Computed values

| Formula | Case | Functional | Remark | Energy relative to the rutile structure [meV/atom] |
|---|---|---|---|---|
| gamma-MgH$_2$ | Pca2₁ before geometry optimization | SCAN | doubtful: it includes the strain energy of another functional's geometry | 2.01 |